First-principles data

| crystal | symmetry | method | result |
|---|---|---|---|
| MoLi₂O₃ | C2/m | r2SCAN+U | calculated smallest direct band-gap energy E_g,dir 1.45 eV |
| PtNa₂F₆ | P321 | r²SCAN | maximum thickness-mode coupling k_t² for longitudinal bulk acoustic waves 0.1 %; d_33,max 1.6 pC/N; e_33,max 0.04 C m⁻²; highest e31,f of a substrate-clamped film 0.06 C m⁻²; g_33,max 40.0 mV m/N; max. harvester FoM e31,f²/ε 0.1 GPa |
| InKBr₃ | P3̄ | r2SCAN+rVV10 | calculated E_g 2.80 eV |
| ordered Hg₀.₅Cd₀.₅Se | P3m1 | r²SCAN | E_form -0.50 eV/atom |
| MgBeIn2Te5 | P3m1 | r²SCAN | E_form -0.53 eV/atom |
| YVO4 | I41/amd | r²SCAN | electron DOS mass 1.22 m0; electron effective mass in the lightest direction 1.02 m0; m*_e along the heaviest axis 1.39 m0; CB to CB+1 separation ΔE at the CBM k-point 0.72 eV; hole density-of-states effective mass 5.99 m0; hole effective mass in the lightest direction 3.45 m0 |
| In₂ScYN₄ | I4̄m2 | PBEsol | lowest optical-branch frequency at the BZ center (negative for an imaginary mode) 132.2 cm-1 |
| Ta7O15 | I-4m2 | r2SCAN+rVV10, for the best-conducting or the mean polarisation | lowest plasmon energy (best-conducting or mean polarization) 2.45 eV |